{"compound": "KInS2", "space_group": "R-3m", "method": "r2SCAN shifted to the HSE06 gap", "long-wavelength refractive index": 2.28, "electronic dielectric constant": 5.20, "RI at 589 nm": 2.40, "static electronic birefringence": 0.103, "birefringence value (Δn) at λ = 589 nm": 0.129, "Abbe number Vd": 14}